Computed values

Within DFT-r2SCAN, a (310)-oriented Cr2B surface (I4/mcm) (nonmagnetic calculation) is found to have a specific surface energy of 4.03 J/m^2.
Within DFT-r2SCAN, CuNiMoO5 (C2/c) is found to have a ΔHf of -1.47 eV per atom.
Sr2CaBi2 (P-3m1) was studied in r2SCAN+SOC (remark: The undoped crystal's own electrons and holes change the coefficient by 10 μV/K or more up to 10¹⁸ per cm³ at 600 K and up to 10¹⁹ at 900 K, and the second set's often at heavier doping and lower temperature too. Those values hang on the gap, and on giving electrons and holes the same relaxation time. r2SCAN usually makes a gap too narrow. HSE06 gives these bands a gap of 0.32 eV), where its Seebeck coefficient α at 300 K without doping equals -218 μV K⁻¹, its Seebeck coefficient α at 600 K without doping equals -104 μV K⁻¹ and its Seebeck coefficient α at 900 K without doping equals -72 μV K⁻¹.
ordered VFeCoGe0.5Si0.5 (P-4m2) was studied in DFT-r2SCAN, where its principal EFG component Vzz at the Fe site equals -0.32 ×10²¹ V/m², its iron electric field gradient (EFG) asymmetry parameter equals 0.64, its principal EFG component Vzz at the Co site equals -0.43 ×10²¹ V/m², its cobalt electric field gradient (EFG) asymmetry parameter equals 0.41, its abs(CQ) for Co equals 4.32 MHz and its highest Co NQR frequency equals 0.910 MHz.
The As(Si)–Ga(Si) complex in c-Si was studied in DFT-HSE06, where its total spin moment for q = 0 equals 0 μB.
BaPtGe3 (I4mm) was studied in DFT-r2SCAN, where its shear modulus G equals 45.6 GPa, its modulus of elasticity equals 116 GPa, its Poisson's ratio equals 0.27, its calculated density equals 8.44 g/cc, its bulk modulus equals 84.1 GPa and its universal elastic anisotropy index equals 0.02.
Within r2SCAN+U, BaMn(CO3)F2 (P6_3/m) is found to have a max. atomic-sphere spin moment ms of 4.15 μB.
Within r2SCAN+rVV10, K4TlNp3Se8 (R-3m) is found to have a K 3p electron count per atom (filled states) of 6.0, a DOS-weighted average of E − EF over occupied K 3p states of -14.08 eV, a Tl 6s electron count per atom (filled states) of 1.7, a DOS-weighted average of E − EF over occupied Tl 6s states of -4.56 eV, a Tl 6p electron count per atom (filled states) of 1.2 and a Np 6d electron count per atom (filled states) of 2.1.
Within DFT-PBEsol, the (010) surface of Ba2Y2O5 (C2/m) (8.5 Å film) is found to have a VBM depth below vacuum of 3.52 eV.
Within DSH, Co4P4SeS3 (R3) (+1.2% biaxial strain in the (10-10) plane) is found to have a theoretical lowest direct bandgap of 2.420 eV.
Rb2Ra2O3 (C2/m) was studied in r2SCAN+rVV10, where its electron m* at 23° relative to [101] equals 0.35 m0, its electron effective mass me* along the b direction equals 0.48 m0 and its electron m* at 13° relative to [10−1] equals 0.49 m0.
Within r2SCAN+SOC, p-type transport in Sb2S3 (P-1) is found to have a maximum power factor divided by relaxation time at 300 K of 6.8 ×10¹⁰ W/(m K² s), a maximum power factor divided by relaxation time at 600 K of 13 ×10¹⁰ W/(m K² s) and a maximum power factor divided by relaxation time at 900 K of 18 ×10¹⁰ W/(m K² s).
Within G0W0@r2SCAN, before the exciton, ordered Mg0.75Zn0.25Se (I-42m) is found to have a theoretical QP gap Eg (G₀W₀, no e–h interaction) of 4.00 eV.
A randomly mixed alloy of Be0.5Mn0.5Se (F-43m) was studied in DFT-r2SCAN, where its ΔHf equals -0.88 eV per atom.
Within DFT (LDA), FeSi2 (Fm-3m) (+1.5% shear, axes [110] and [001]) is found to have an average DOS within approximately ±0.2 eV of the Fermi level of 0.859 states/eV per atom and a mean Fermi velocity ⟨vF⟩ of 4.106 10⁵ m/s.
BaSrPdAl (R3m) was studied in r2SCAN+rVV10, where its hyperbolic bandwidth equals 0.00 eV and its mean ε2 over 800–2500 nm (interband only, no Drude term) equals 32.
Within r2SCAN with HSE06 band edges, the ZnO(10-10)–W interface (remark: this method failed its lab check) is found to have a φBn of 0.07 eV and a φBp of 2.43 eV. When W on ZnO is measured, the Schottky barrier for electrons is 0.49 eV ((0001) face, UV ozone cleaned, air exposed; ideality factor 3.2, I-V).
Within r2SCAN+rVV10 with HSE06 band edges, S on N's site in C9H7AgN2 (P21) (site 2a at 0.02 0.51 0.29, in equilibrium with the phases into which the crystal would decompose) is found to have a formation energy at the VBM for charge state 0 of 2.25 eV and a formation energy at the VBM for charge state -1 of 5.67 eV.
Cd4Zn2S3Te3 (Cm) (ε_biax = -0.5% in the (001) plane) was studied in GW (G0W0@r2SCAN), where its theoretical energy gap equals 1.14 eV.
Within DFT-HSE06, a (010)-oriented V5Co surface (Cmmm) (film 18.3 angstroms in thickness) is found to have an average DOS within approximately ±0.2 eV of the Fermi level of 0.676 states/eV per atom.
TiRh (P4/mmm) was studied in DFT-r2SCAN, where its mean-field ordering temperature equals 108 K, its asymptotic Curie temperature equals 70 K and its spin-wave bandwidth equals 299 meV.
Ge vacancy in Ge2ON2 (Cmc21) was studied in r2SCAN with HSE06 band edges (remark: further charges may be stable), where its E(2−/4−) - E_VBM equals 4.12 eV and its E_CBM - E(2−/4−) equals 0.31 eV.
Within DFT-PBEsol, a (11-20)-oriented Ta3Ru4Al surface (R-3m) (film 6.6 angstroms in thickness) is found to have an average DOS within approximately ±0.2 eV of the Fermi level of 0.606 states/eV per atom.
A Nb(Mo) center in Zn3Mo2O9 (P2_1/m) (crystallographic site 2e, x/a = 0.83, y/b = 0.25, z/c = 0.28) was studied in DD-RSH-CAM (remark: further charges may be stable), where its E(1+/1−) - E_VBM equals 1.88 eV and its E_CBM - E(1+/1−) equals 4.65 eV.